Task: estimate the LDA (VWN) result for rutile niobium dioxide (remark: doubtful: it includes the strain energy of another functional's geometry).
Answer: total-energy difference E − E_I41/a 16.51 meV/atom